Calculated properties

Crystal  Space group  System  Theory  Remark  Result
Ru5Pt4Mn  P4/mmm  -  MACE-MPA-0 (machine-learned potential)  not the ground state  lowest optical phonon at the zone centre (negative if imaginary) 53.64 cm⁻¹
Mg7Bi3N2  Cmmm  -  r2SCAN+rVV10  -  volume 19.4 Å³ per atom
nickel cobalt cyclotetraphosphate  C2/c  -  r2SCAN+U  without LO-TO splitting  highest zone-center phonon 1341 cm⁻¹
CaMnF4  C2/c  -  r2SCAN with spin–orbit coupling  -  magnetic anisotropy constant 0.025 MJ/m³; magnetic anisotropy energy 0.012 meV per magnetic atom; spin magnetisation 0.74 T
GaTiV2O6  R3  -  r2SCAN+U  -  quadrupole coupling size (Ti) 3.74 MHz; highest NQR line (Ti) 0.801 MHz
P63/mmc BN(0001) on F-43m ThNiSn(110)  -  -  r2SCAN+rVV10 with HSE06 band edges  -  valence offset (film less substrate) -3.78 eV; conduction offset (film less substrate) 1.50 eV
La3Mg3Ir2Pt  P-62m  -  r²SCAN  -  states at the Fermi level 0.48 per eV per atom
antifluorite Be2B  Fm-3m  spin-orbit: if heavy  isotropic Eliashberg theory in r2SCAN  -  superconducting temperature by isotropic Eliashberg theory 9.0 K
strontium scandate  Ama2  biaxial ε∥ = -0.5%, (010) plane  PBEsol  -  lowest optical phonon at the zone centre (negative if imaginary) -55.36 cm⁻¹; mean electronic relative permittivity 3.529; long-wavelength refractive index (mean over directions) 1.879
Na2AgMnF8  Cmmm  -  r2SCAN+U  -  Neel temperature 35 K; mean field temperature 151 K; Curie Weiss temperature -91 K; magnon bandwidth 75 meV; fastest magnon speed 7.7 km/s
Rb2KBi3O9  P4/mmm  -  r²SCAN  -  density 7.21 g/cm³; energy above competing phases 81 meV/atom; cohesive energy 3.51 eV/atom; states at Fermi level 0.43 per eV per atom
AgAlGe2O6  C2/c  (110) surface, ending in half a plane of O over half a plane of O and Ag  r²SCAN  -  surface energy 1.13 J/m²
barium hexafluorostannate  Fm-3m  biaxial ε∥ = +1.6%, (001) plane  PET-MAD-S 1.6 (machine-learned potential)  -  energy relative to the unstrained cell 3.770 meV/atom; mean in-plane stress, positive in tension 1.488 GPa
LaPdAl3  I4mm  neutral Al vacancy, site 2a at 0 0 0.59, Al-rich  r²SCAN  -  formation energy 2.13 eV
Ba2GdFeO6  Fm-3m  -  r2SCAN+U  -  volume 14.0 Å³ per atom
CrRhO4  P21/c  -  r2SCAN+U  -  nearest neighbours (Cr–O) 1.90 Å; nearest neighbours (Rh–O) 1.94 Å
TiIr  Cmmm  biaxial ε∥ = -1.5%, (001) plane  GAM  -  lowest optical phonon at the zone centre (negative if imaginary) 96.95 cm⁻¹
K3Au5Tl  Imma  -  r²SCAN  -  mean Bader charge (K) 0.77 e; mean Bader charge (Au) -0.44 e; mean Bader charge (Tl) -0.11 e
CdBeSe2  I-42d  -  r²SCAN  -  strongest Raman line 180 cm-1; strongest Raman line percent of area 37; strongest Raman line efficiency 620 ×10⁻⁹ per cm per sr; total Raman efficiency 1700 ×10⁻⁹ per cm per sr; mean electronic permittivity 6.14
MgCd2WN4  I-42m  constrained to the MgZn2WN4 lattice  HSE06  -  calculated band gap 3.14 eV
HfTa3O6  R-3  -  r²SCAN  -  magnetic moment 0.00 μB per atom
HfRh4  I4/m  -  r²SCAN  -  resistivity times mean free path along worst axis 13.7 ×10⁻¹⁶ Ω m²
knebelite (MnFeSiO4)  -  -  r2SCAN+U  -  distance to the next valence band of its spin 0.03 eV
Ca3Pd2Zn4  C2/m  -  r²SCAN  -  elastic constant (C44) 19.7 GPa; elastic constant (C55) 14.7 GPa; elastic constant (C66) 25.7 GPa; elastic constant (C15) -2.6 GPa; elastic constant (C25) -13.5 GPa; elastic constant (C35) -8.8 GPa
Hf2TiPd9  P4/mmm  -  r²SCAN  -  formation energy -0.80 eV per atom
HoTl(100) (Pm-3m) on top of NaCl(100) (Fm-3m)  -  -  r2SCAN+rVV10  -  shortest distance across 2.75 Å; interface dipole 1.66 eV
KInBr3  P-3  -  r2SCAN+rVV10  without LO-TO splitting  highest zone-center phonon 243 cm⁻¹
ZrPdAs  P31m  substitutional Ti impurity at the Zr site (Ti_Zr), 1 out of 9  r2SCAN-L  -  substitution energy 0.68 eV
D019 WIr3(0001)  -  WIr3-terminated, with WIr3 beneath  r²SCAN  -  surface energy 2.78 J/m²
VNiPd14  P4/mmm  -  r²SCAN  -  plasma frequency 4.27 eV; rms Fermi velocity 3.05 ×10⁵ m/s; lowest plasma frequency 3.78 eV; highest plasma frequency 4.49 eV
KNi2S2  I4/mmm  -  r²SCAN  -  mean Bader basin volume (K) 19.4 Å³; mean Bader basin volume (Ni) 11.7 Å³; mean Bader basin volume (S) 23.8 Å³
interface of Si0.25Ge0.75 with Si0.5625Ge0.4375, (001) orientation, at the in-plane lattice constant of Si0.25Ge0.75  -  -  HSE06 with spin–orbit coupling  -  electron barrier from the first layer into the second -0.318 eV; hole barrier from the first layer into the second 0.192 eV; calculated first layer's gap 0.925 eV; calculated second layer's gap 0.798 eV